DFT results

Formula  Symmetry  Functional  Result
strontium europium zinc telluride (SrEuZnTe₃)  Cmcm  r2SCAN+rVV10  EFG Vzz (Sr) -3.22 ×10²¹ V/m²; asymmetry parameter of the electric field gradient at Sr 0.42; magnitude of e²qQ/h at the Sr site 23.7 MHz; highest-frequency Sr NQR line 3.90 MHz; EFG Vzz (Eu) -2.33 ×10²¹ V/m²; asymmetry parameter of the electric field gradient at Eu 0.68
Ag2ZnPdF6  P21/c  r2SCAN  EFG Vzz (Ag) 5.51 ×10²¹ V/m²; asymmetry parameter of the electric field gradient at Ag 0.67; EFG Vzz (Zn) -6.61 ×10²¹ V/m²; asymmetry parameter of the electric field gradient at Zn 0.07; magnitude of e²qQ/h at the Zn site 19.5 MHz; highest-frequency Zn NQR line 5.85 MHz
Ag₂Cl₆F  C2/c  r2SCAN+rVV10  EFG Vzz (Ag) -5.72 ×10²¹ V/m²; asymmetry parameter of the electric field gradient at Ag 0.54; EFG Vzz (F) 22.9 ×10²¹ V/m²; asymmetry parameter of the electric field gradient at F 0.21
La2CuZn  P4/mmm  r2SCAN  EFG Vzz (La) 1.20 ×10²¹ V/m²; asymmetry parameter of the electric field gradient at La 0.00; magnitude of e²qQ/h at the La site 5.97 MHz; highest-frequency La NQR line 1.28 MHz; EFG Vzz (Cu) -0.17 ×10²¹ V/m²; asymmetry parameter of the electric field gradient at Cu 0.00